Simulation summary

[r²SCAN] orthorhombic SrCePd2Sn4 (space group No. 38): states at the Fermi level per eV per atom of its element (Sr 4d) = 0.25, states at the Fermi level per eV per atom of its element (Ce 5d) = 0.53, states at the Fermi level per eV per atom of its element (Ce 4f) = 0.44, states at the Fermi level per eV per atom of its element (Pd 4d) = 0.20, states at the Fermi level per eV per atom of its element (Sn 5s) = 0.049, states at the Fermi level per eV per atom of its element (Sn 5p) = 0.28
[r²SCAN] rhombohedral Cu3Pd13S7 (space group No. 160): states at the Fermi level per eV per atom of its element (Cu 3d) = 0.062, states at the Fermi level per eV per atom of its element (Pd 4d) = 0.19, states at the Fermi level per eV per atom of its element (S 3p) = 0.22
[r²SCAN] orthorhombic V12RhGa3 (space group No. 47): states at the Fermi level per eV per atom of its element (V 3d) = 1.19, states at the Fermi level per eV per atom of its element (Rh 4d) = 0.25, states at the Fermi level per eV per atom of its element (Ga 4s) = 0.020, states at the Fermi level per eV per atom of its element (Ga 4p) = 0.20
[r²SCAN] TiNiSi-type MnNiSi: states at the Fermi level per eV per atom of its element (Mn 3d) = 0.33, states at the Fermi level per eV per atom of its element (Ni 3d) = 0.17, states at the Fermi level per eV per atom of its element (Si 3p) = 0.15
[r²SCAN] orthorhombic V4Si2N (space group No. 55): states at the Fermi level per eV per atom of its element (V 3d) = 0.91, states at the Fermi level per eV per atom of its element (Si 3p) = 0.11, states at the Fermi level per eV per atom of its element (N 2p) = 0.046
[r²SCAN] monoclinic Co2Zn3Ga7 (space group No. 15): states at the Fermi level per eV per atom of its element (Co 3d) = 0.90, states at the Fermi level per eV per atom of its element (Zn 3d) = 0.007, states at the Fermi level per eV per atom of its element (Ga 4s) = 0.043, states at the Fermi level per eV per atom of its element (Ga 4p) = 0.25
[r²SCAN] tetragonal Ca3AgIn12 (space group No. 123): states at the Fermi level per eV per atom of its element (Ca 3d) = 0.41, states at the Fermi level per eV per atom of its element (Ag 4d) = 0.060, states at the Fermi level per eV per atom of its element (In 5s) = 0.10, states at the Fermi level per eV per atom of its element (In 5p) = 0.34
[r2SCAN+U] triclinic Ag4NiF7 (space group No. 2): states at the Fermi level per eV per atom of its element (Ag 4d) = 0.86, states at the Fermi level per eV per atom of its element (Ni 3d) = 0.087, states at the Fermi level per eV per atom of its element (F 2p) = 0.25
[r²SCAN] cubic SrSn2 (space group No. 227): states at the Fermi level per eV per atom of its element (Sr 4d) = 0.17, states at the Fermi level per eV per atom of its element (Sn 5s) = 0.079, states at the Fermi level per eV per atom of its element (Sn 5p) = 0.26
[r²SCAN] tetragonal Sc3CrRu4 (space group No. 123): states at the Fermi level per eV per atom of its element (Sc 3d) = 0.29, states at the Fermi level per eV per atom of its element (Cr 3d) = 1.06, states at the Fermi level per eV per atom of its element (Ru 4d) = 0.56
[r²SCAN] TaPd4Cu5 (space group P-1): states at the Fermi level per eV per atom of its element (Ta 5d) = 1.16, states at the Fermi level per eV per atom of its element (Pd 4d) = 0.21, states at the Fermi level per eV per atom of its element (Cu 3d) = 0.13
[r²SCAN] BaSr2In2 (space group P4/mbm): states at the Fermi level per eV per atom of its element (Ba 5d) = 0.70, states at the Fermi level per eV per atom of its element (Sr 4d) = 0.47, states at the Fermi level per eV per atom of its element (In 5s) = 0.020, states at the Fermi level per eV per atom of its element (In 5p) = 0.84
[r²SCAN] hexagonal NbMnB (space group No. 189): states at the Fermi level per eV per atom of its element (Nb 4d) = 0.21, states at the Fermi level per eV per atom of its element (Mn 3d) = 0.85, states at the Fermi level per eV per atom of its element (B 2p) = 0.086
[r²SCAN] tetragonal MgNb2Ir2 (space group No. 127): states at the Fermi level per eV per atom of its element (Nb 4d) = 0.91, states at the Fermi level per eV per atom of its element (Ir 5d) = 0.37
[r²SCAN] tetragonal YTaRh2 (space group No. 123): states at the Fermi level per eV per atom of its element (Y 4d) = 0.98, states at the Fermi level per eV per atom of its element (Ta 5d) = 0.76, states at the Fermi level per eV per atom of its element (Rh 4d) = 0.49
[r²SCAN] hexagonal BaIrGa (space group No. 194): states at the Fermi level per eV per atom of its element (Ba 5d) = 0.27, states at the Fermi level per eV per atom of its element (Ir 5d) = 0.30, states at the Fermi level per eV per atom of its element (Ga 4s) = 0.040, states at the Fermi level per eV per atom of its element (Ga 4p) = 0.38
[r²SCAN] Rh2PtSn2 (space group Cmc21): states at the Fermi level per eV per atom of its element (Rh 4d) = 0.62, states at the Fermi level per eV per atom of its element (Pt 5d) = 0.21, states at the Fermi level per eV per atom of its element (Sn 5s) = 0.063, states at the Fermi level per eV per atom of its element (Sn 5p) = 0.19
[r²SCAN] tetragonal Y2Ni3AlSi4 (space group No. 115): states at the Fermi level per eV per atom of its element (Y 4d) = 0.40, states at the Fermi level per eV per atom of its element (Ni 3d) = 0.31, states at the Fermi level per eV per atom of its element (Al 3p) = 0.11, states at the Fermi level per eV per atom of its element (Si 3p) = 0.22
[r²SCAN] hexagonal Hf2Fe3Pt (space group No. 194): states at the Fermi level per eV per atom of its element (Hf 5d) = 0.26, states at the Fermi level per eV per atom of its element (Fe 3d) = 0.35, states at the Fermi level per eV per atom of its element (Pt 5d) = 0.15
[r²SCAN] monoclinic Pt2CuAu (space group No. 12): states at the Fermi level per eV per atom of its element (Pt 5d) = 0.61, states at the Fermi level per eV per atom of its element (Cu 3d) = 0.11, states at the Fermi level per eV per atom of its element (Au 5d) = 0.10
[r2SCAN+rVV10] Tl2Mn2InSe6 (space group C2/m): states at the Fermi level per eV per atom of its element (Tl 6s) = 0.067, states at the Fermi level per eV per atom of its element (Tl 6p) = 0.13, states at the Fermi level per eV per atom of its element (Mn 3d) = 0.39, states at the Fermi level per eV per atom of its element (In 5s) = 0.022, states at the Fermi level per eV per atom of its element (In 5p) = 0.036, states at the Fermi level per eV per atom of its element (Se 4p) = 0.36
[r²SCAN] CaZrAs (space group I4/mmm): states at the Fermi level per eV per atom of its element (Ca 3d) = 0.42, states at the Fermi level per eV per atom of its element (Zr 4d) = 1.21, states at the Fermi level per eV per atom of its element (As 4s) = 0.008, states at the Fermi level per eV per atom of its element (As 4p) = 0.079
[r²SCAN] monoclinic Sc8PtCu2 (space group No. 12): states at the Fermi level per eV per atom of its element (Sc 3d) = 0.55, states at the Fermi level per eV per atom of its element (Pt 5d) = 0.16, states at the Fermi level per eV per atom of its element (Cu 3d) = 0.053
[r²SCAN] orthorhombic CaAg6Al6 (space group No. 71): states at the Fermi level per eV per atom of its element (Ca 3d) = 0.32, states at the Fermi level per eV per atom of its element (Ag 4d) = 0.043, states at the Fermi level per eV per atom of its element (Al 3p) = 0.23
[r²SCAN] hexagonal Gd2RuAl3 (space group No. 194): states at the Fermi level per eV per atom of its element (Gd 5d) = 0.75, states at the Fermi level per eV per atom of its element (Gd 4f) = 0.036, states at the Fermi level per eV per atom of its element (Ru 4d) = 0.45, states at the Fermi level per eV per atom of its element (Al 3p) = 0.28
[r²SCAN] monoclinic Ti8NbMo2 (space group No. 12): states at the Fermi level per eV per atom of its element (Ti 3d) = 1.27, states at the Fermi level per eV per atom of its element (Nb 4d) = 1.19, states at the Fermi level per eV per atom of its element (Mo 4d) = 0.64
[r²SCAN] Ba3Rh2In4 (space group C2/m): states at the Fermi level per eV per atom of its element (Ba 5d) = 0.59, states at the Fermi level per eV per atom of its element (Rh 4d) = 0.55, states at the Fermi level per eV per atom of its element (In 5s) = 0.055, states at the Fermi level per eV per atom of its element (In 5p) = 0.61
[r²SCAN] tetragonal HfRhPdGa (space group No. 119): states at the Fermi level per eV per atom of its element (Hf 5d) = 0.18, states at the Fermi level per eV per atom of its element (Rh 4d) = 0.11, states at the Fermi level per eV per atom of its element (Pd 4d) = 0.070, states at the Fermi level per eV per atom of its element (Ga 4s) = 0.003, states at the Fermi level per eV per atom of its element (Ga 4p) = 0.14
[r²SCAN] Rh4PtGa5 (space group P4/mmm): states at the Fermi level per eV per atom of its element (Rh 4d) = 0.44, states at the Fermi level per eV per atom of its element (Pt 5d) = 0.40, states at the Fermi level per eV per atom of its element (Ga 4s) = 0.058, states at the Fermi level per eV per atom of its element (Ga 4p) = 0.16
[r²SCAN] hexagonal Hf3PdAu2Al3 (space group No. 189): states at the Fermi level per eV per atom of its element (Hf 5d) = 0.47, states at the Fermi level per eV per atom of its element (Pd 4d) = 0.095, states at the Fermi level per eV per atom of its element (Au 5d) = 0.075, states at the Fermi level per eV per atom of its element (Al 3p) = 0.19
[r²SCAN] hexagonal BaRh2In (space group No. 194): states at the Fermi level per eV per atom of its element (Ba 5d) = 0.24, states at the Fermi level per eV per atom of its element (Rh 4d) = 1.23, states at the Fermi level per eV per atom of its element (In 5s) = 0.041, states at the Fermi level per eV per atom of its element (In 5p) = 0.47
[r2SCAN+rVV10] orthorhombic La4As2P (space group No. 63): states at the Fermi level per eV per atom of its element (La 5d) = 0.73, states at the Fermi level per eV per atom of its element (La 4f) = 0.072, states at the Fermi level per eV per atom of its element (As 4s) = 0.003, states at the Fermi level per eV per atom of its element (As 4p) = 0.058, states at the Fermi level per eV per atom of its element (P 3p) = 0.057